| Formula | Symmetry | Functional | Result |
|---|---|---|---|
| HgInAlSe4 | I-4 | r²SCAN+rVV10 | cell volume V (14 atoms) 382.6 Å³; volume per atom 27.33 Å³ |
| KCNS | Pbcm | PBEsol | cell volume V (Z = 4) 328.2 Å³ |
| Na2AuSb | Cmcm | r2SCAN | cell volume V 412.0 Å³; number of formula units Z 4; volume per atom 25.75 Å³ |
| Cs2Rb5Tl2Br9 | Amm2 | r²SCAN+rVV10 | cell volume V 1607 Å³; number of atoms in the cell 36 |
| Ba7In10 | R-3m | r2SCAN | cell volume V (hexagonal axes, 51 atoms) 1809 Å³; volume per atom 35.47 Å³ |
| Pt5Au | P2/m | HSE06 | cell volume V (Z = 1) 93.07 Å³ |
| In2Sb2S3Te3 | Cm | PET-OMat-S+D3(BJ) (machine-learned potential) | cell volume V 542.1 Å³; number of formula units Z 2 |
| NaInHfCl6 | P-31c | r²SCAN+rVV10 | cell volume V 522.5 Å³; number of atoms in the cell 18 |
| Ti | Im-3m | GFN1-xTB (tight binding) | cell volume V 35.47 Å³; number of atoms in the cell 2 |
| Al3N2P | Imm2 | PBE | cell volume V (12 atoms) 160.0 Å³ |
| BiGe3Te4 | Pm | optB86b-vdW | cell volume V (Z = 1) 230.5 Å³; volume per atom 28.81 Å³ |
| BaMgInGa2 | F222 | PBEsol | cell volume V (60 atoms) 1481 Å³ |
| Ru5Ni3 | P-6m2 | SevenNet-0 (machine-learned potential) | cell volume V (Z = 1) 102.9 Å³; volume per atom 12.86 Å³ |
| Pb3CdS4 | R-3m | PBEsol | cell volume V (hexagonal axes) 578.2 Å³; number of atoms in the cell 24 |
| CdVF4 | P21/c | r²SCAN+U | cell volume V 164.8 Å³; number of formula units Z 2 |
| Na3AgPdPtSe4 | Pmn21 | r²SCAN+rVV10 | cell volume V (20 atoms) 426.0 Å³ |
| LiAgIn2Se4 | I-4 | r²SCAN+rVV10 | cell volume V 427.2 Å³; number of formula units Z 2 |
| TlYbSe2 | P63/mmc | r2SCAN | cell volume V (8 atoms) 224.6 Å³ |
| TmNi8P5 | Pmmn | PBE | cell volume V 347.5 Å³; number of formula units Z 2; volume per atom 12.41 Å³ |
| Na2Ga2SiS6 | Fdd2 | r2SCAN | cell volume V (Z = 8) 2041 Å³; volume per atom 23.19 Å³ |
| RbW2O5 | Pnma | r2SCAN | cell volume V (32 atoms) 476.5 Å³ |
| KTeSeO6 | Imma | PBE | cell volume V (Z = 4) 518.2 Å³ |
| Lu2Cd3Sn3 | R-3m | r²SCAN+rVV10 | cell volume V (hexagonal axes) 550.6 Å³; number of formula units Z 3 |
| BaAu2GaGe | I-4m2 | rev-vdW-DF2 | cell volume V 236.6 Å³; number of atoms in the cell 10; volume per atom 23.66 Å³ |